First-principles data

Formula, Symmetry, Functional, Bulk modulus [GPa]
BeTa2, I4/mcm, r²SCAN, 197